r²SCAN run on Cr2K2PuS6 [C2/m] finished: unit cell volume = 523.8 Å³, number of formula units Z = 2, volume per atom = 23.81 Å³